Simulation summary

[DFT-r2SCAN] Ce₂ZrN₃ (space group P-3m1, no. 164): volume of the conventional unit cell = 87.36 Å³, number of formula units Z = 1
[DFT-PBEsol] KRbS (space group P63/mmc): volume of the conventional unit cell (Z = 2) = 181.1 Å³